* PtCuAu₂ [P4/mmm, No. 123]: r²SCAN spectral width of the hyperbolic regime 0.00 eV, mean ε2 over 800–2500 nm (interband only, no Drude term) 21
* BaPd₂In [Pmmn, No. 59]: r²SCAN spectral width of the hyperbolic regime 0.54 eV, mean ε2 over 800–2500 nm (interband only, no Drude term) 27
* La₃ZnO [Imma, No. 74]: r2SCAN+rVV10 spectral width of the hyperbolic regime 0.00 eV, mean ε2 over 800–2500 nm (interband only, no Drude term) 38
* Pd₃InSb₂ [Cmcm, No. 63]: r²SCAN spectral width of the hyperbolic regime 0.00 eV, mean ε2 over 800–2500 nm (interband only, no Drude term) 43
* La₄MgZn₂Al [R3̄m, No. 166]: r²SCAN spectral width of the hyperbolic regime 0.00 eV, mean ε2 over 800–2500 nm (interband only, no Drude term) 30
* InSn4 [Immm]: r²SCAN spectral width of the hyperbolic regime 0.00 eV, mean ε2 over 800–2500 nm (interband only, no Drude term) 45
* La₂Cu₃AgSn₄ [P4̄m2, No. 115]: r²SCAN spectral width of the hyperbolic regime 0.00 eV, mean ε2 over 800–2500 nm (interband only, no Drude term) 26
* Ca₃Mg₄Cu₂ [C2/m, No. 12]: r²SCAN spectral width of the hyperbolic regime 0.00 eV, mean ε2 over 800–2500 nm (interband only, no Drude term) 43
* Y₅Ag₄In [P4/mmm, No. 123]: r²SCAN spectral width of the hyperbolic regime 0.00 eV, mean ε2 over 800–2500 nm (interband only, no Drude term) 27
* ScPtIn₄ [Cmcm, No. 63]: r²SCAN spectral width of the hyperbolic regime 0.00 eV, mean ε2 over 800–2500 nm (interband only, no Drude term) 45
* NbVCAs [P63mc]: r²SCAN spectral width of the hyperbolic regime 0.00 eV, mean ε2 over 800–2500 nm (interband only, no Drude term) 38
* In₁₂GaSn₃ [P4/mmm, No. 123]: r²SCAN spectral width of the hyperbolic regime 0.00 eV, mean ε2 over 800–2500 nm (interband only, no Drude term) 59
* BaNi3 [P63/mmc]: r²SCAN spectral width of the hyperbolic regime 0.51 eV, mean ε2 over 800–2500 nm (interband only, no Drude term) 17
* Sc₂Ag₂Al [Cmmm, No. 65]: r²SCAN spectral width of the hyperbolic regime 0.00 eV, mean ε2 over 800–2500 nm (interband only, no Drude term) 43
* Ti₂FeRh [P4/mmm, No. 123]: r²SCAN spectral width of the hyperbolic regime 0.00 eV, mean ε2 over 800–2500 nm (interband only, no Drude term) 32
* LaRh₃Pt₂ [P6/mmm, No. 191]: r²SCAN spectral width of the hyperbolic regime 0.00 eV, mean ε2 over 800–2500 nm (interband only, no Drude term) 56